Calculations on La3Ag2Au4 [#12] with DFT-r2SCAN yield a nearest-neighbour Ag–Au distance of 2.73 Å and a nearest-neighbour La–Au distance of 3.26 Å.